Simulation summary

DFT (PBEsol) gives LaAgIn5 (P4/mmm) an ω_log of 8.1 meV, a defect-free London length λL of 45 nm, a superconducting coherence length in the clean limit of 1147 nm and a twice the first moment of the Eliashberg function α²F(ω) of 51 meV².

DFT (r2SCAN) predicts that ScMgTiB6 (P6mm) has an ω_log of 55.1 meV and a λep⟨(ħω)²⟩ with the r²SCAN functional of 1029 meV².

DFT (r2SCAN) gives Ag4Ga (P2_1/m) (spin-orbit: if heavy) an ω_log of 9.2 meV, a clean-limit London penetration depth (r2SCAN, with any spin-orbit correction) of 34 nm, a r2SCAN superconducting coherence length in the clean limit, including any spin-orbit correction of 8786 nm and a λ⟨ω²⟩ (r2SCAN, with any SOC correction) of 50 meV².